When Ag3Dy3GeSi2 [P-62m, No. 189] is calculated with MACE-MPA-0 (machine-learned potential), the volume per atom is 20.4 Å³ per atom.
When AuCu2Mg [Pmmn, No. 59] is calculated with r²SCAN, the shear elastic modulus is 34.7 GPa, the Young's modulus is 94.6 GPa, the Poisson's ratio is 0.36, the mass per unit volume is 10 g/cm^3, the inverse volume compressibility is 116 GPa and the universal anisotropy factor AU is 1.0.
When non-crystalline Ta0.87Te0.13O2.435 is calculated with r²SCAN+rVV10 (remark: a learned potential made the glass), the harmonic heat capacity at 100 K is 0.133 J/g·K, the harmonic heat capacity at 150 K is 0.192 J/g·K, the harmonic heat capacity at 200 K is 0.238 J/g·K, the harmonic heat capacity at 250 K is 0.273 J/g·K, the harmonic heat capacity at 300 K is 0.299 J/g·K and the harmonic heat capacity at 400 K is 0.334 J/g·K.
We ran PET-OMat-S (machine-learned potential) on In3GaNSb3 [Pm] and found that its bulk modulus B0 is 42 GPa.
When La3PdSi2 [Pnma, No. 62] is calculated with r²SCAN, the electric field gradient (EFG) Vzz at palladium nuclei is 21.4 ×10²¹ V/m², the quadrupole asymmetry parameter for palladium is 0.24, the absolute value of eQV_zz/h at the palladium nucleus is 341 MHz and the highest-frequency Pd NQR line is 101 MHz.
We ran r²SCAN on AlLaPtSi2 [I4mm, No. 107] and found that its spectral reflectance R(λ) at 450 nm is 51 %, its spectral reflectance R(λ) at 550 nm is 55 %, its spectral reflectance R(λ) at 633 nm is 56 % and its spectral reflectance R(λ) at 650 nm is 57 %.
We ran EAM (force field) on Au7CuPd [P312, No. 149] and found that its bulk modulus B0 is 168 GPa.
When BO3Rh [R-3c, No. 167] (temperature: 600 K) is calculated with r²SCAN, the κL,a is 28 W m⁻¹ K⁻¹, the κL,b is 28 W m⁻¹ K⁻¹ and the lattice thermal conductivity along the c axis is 25 W m⁻¹ K⁻¹.
When Nb replacing Mo (Nb(Mo)) in MoTe2 [P-6m2, No. 187] (Wyckoff position 2h (1/3, 2/3, 0.32)) is calculated with r²SCAN+rVV10 with HSE06 band edges, the zero-phonon line for electron capture in charge state 0 is 0.96 eV, the dFC (electron capture, initial charge state 0) is 0.03 eV, the PL band maximum ħω_max for radiative capture of a CBM electron in charge state 0 is 0.93 eV and the emission FWHM at 300 K for electron capture in charge state 0 is 0.09 eV.
When an I vacancy (V(I)) in laurionite-type HIOPb is calculated with DD-RSH-CAM, the E(+/-) - E_VBM is 3.36 eV and the E_CBM - E(+/-) is 0.87 eV.
We ran r²SCAN on O5Sb2 [Cmcm, No. 63] and found that its mean Bader effective charge QB of Sb is 3.06 e and its mean Bader effective charge QB of O is -1.22 e.
We ran r²SCAN+rVV10 on K2NpSbSe4 [P2/m] and found that its centre of gravity of the occupied Sb 5s states with respect to the top of the valence band is -8.94 eV, its 5p-projected electron count per Sb site in the occupied bands is 2.3, its 4p-projected electron count per Se site in the occupied bands is 4.8 and its centre of gravity of the occupied Se 4p states with respect to the top of the valence band is -3.01 eV.
When non-crystalline La0.76Zr0.24O1.62 is calculated with r²SCAN with HSE06's shift (remark: a learned potential made the glass), the calculated Tauc band gap is 5.085 eV and the n(633 nm) is 2.097.
We ran DSH on Li2TiF6 [P-31m] and found that its calculated largest energy gap near the Fermi level is 10.58 eV and its calculated HOMO-LUMO gap is 10.58 eV.
When BaCuTe2 [P4/nmm, No. 129] is calculated with r²SCAN, the net magnetic moment μ is 0.00 μB/atom.
When P21212 Pd7Se4(100) on Fm-3m Cs2TeCl6(100) is calculated with r²SCAN+rVV10, the shortest nearest-neighbour distance across the interface is 2.46 Å.